{"compound": "orthorhombic TaNb2AsBi2", "space_group": "No. 44", "method": "PBEsol", "formation energy from the elements [eV/atom]": 0.05}
{"compound": "AlGeTe", "space_group": "R-3m", "method": "r²SCAN+rVV10", "E above hull [meV/atom]": 0.0, "E_coh [eV/atom]": 3.77, "theoretical density [g/cm³]": 4.47, "ΔE_f with SOC [eV/atom]": -0.325}
{"compound": "monoclinic ZrTi2Ni2Pd2As4", "space_group": "No. 6", "method": "r2SCAN", "electric field gradient V_zz at Zr [×10²¹ V/m²]": -3.86, "Zr quadrupolar asymmetry parameter η_Q": 0.01, "magnitude of e²qQ/h at the Zr site [MHz]": 16.4, "max. NQR freq. (Zr) [MHz]": 4.93}
{"compound": "Cu2NiO4", "space_group": "I41/a", "method": "r²SCAN+U", "cell volume per atom [Å^3/atom]": 9.6}
{"compound": "orthorhombic Sc4RhTe (scandium rhodium telluride)", "space_group": "No. 62", "method": "r2SCAN", "density of states at the Fermi energy including spin-orbit interaction [per eV per atom]": 0.70}
{"compound": "MnFe3Al4", "space_group": "P4/mmm", "system": "Ni substituting for Fe (site 2 of 2), 1 in 12", "method": "BEEF-vdW", "density of states within about 0.4 eV of the Fermi energy [states/eV per atom]": 0.850, "spin polarization near E_F [%]": -38.36, "total spin magnetic moment of the cell [μ_B]": 15.03, "largest on-site spin moment [μ_B]": 2.709}
{"compound": "orthorhombic MoWTe4 (molybdenum tungsten telluride)", "space_group": "No. 25", "method": "vdW-DF3-opt2", "maximum zone-centre vibrational frequency of the computational cell [1/cm]": 277.4}
{"compound": "trigonal Mg2HgZn3O6 (magnesium mercury zinc oxide)", "space_group": "No. 156", "method": "PBEsol", "formation energy from the elements [eV/atom]": -1.63}
{"compound": "tetragonal Ca2TiPt4Si3 (calcium titanium platinum silicide)", "space_group": "No. 115", "method": "r2SCAN", "C_abs/V of a small sphere in water (400–700 nm) [μm²/μm³]": 17, "C_abs/V of a small sphere in water (700–1350 nm) [μm²/μm³]": 7.8}
{"compound": "(101) tetragonal intermetallic Mn3Al5 surface", "space_group": "No. 139", "system": "terminated by a half-occupied layer of Mn over Al", "method": "r2SCAN", "work function [eV]": 4.37}
{"compound": "Si3GeO8", "space_group": "Pmmm", "method": "DSH", "calculated min. direct gap [eV]": 7.950}
{"compound": "rhombohedral Na4La3CeS8 (sodium lanthanum cerium sulfide)", "space_group": "No. 166", "method": "r²SCAN+rVV10", "energy offset ΔE to the next same-spin valence band [eV]": 1.98, "energy separation between the spin-up and spin-down valence-band maxima [eV]": 1.97}
{"compound": "monoclinic potassium thiobenzoate (C7H5KOS)", "space_group": "No. 15", "method": "r²SCAN+rVV10", "average K Bader charge [e]": 0.85, "average H Bader charge [e]": 0.06, "average C Bader charge [e]": 0.08, "average O Bader charge [e]": -1.26, "average S Bader charge [e]": -0.45}
{"compound": "(331) half-Heusler ScRhTe surface", "method": "r2SCAN", "remark": "may be polar", "surface formation energy [J m⁻²]": 1.27}
{"compound": "monoclinic cadmium metaniobate (CdNb2O6)", "space_group": "No. 12", "system": "ε_biax = -3.6% in the (001) plane, all other strains zero", "method": "r2SCAN", "absorption edge at α = 10 μm⁻¹ [eV]": 4.521, "optical reflectance for 589 nm light [%]": 15.01, "real part of the complex refractive index at 589 nm": 2.265, "extinction coefficient κ (λ = 589 nm)": 0.000, "real part of the complex refractive index at 193 nm": 2.238, "extinction coefficient κ (λ = 193 nm)": 1.422}
{"compound": "ZnAlAsS", "space_group": "R3m", "system": "Li on Zn's site", "method": "r²SCAN with HSE06 band edges", "remark": "further charges may be stable", "PL FWHM (300 K, electron capture, initial charge 0) [eV]": 0.45}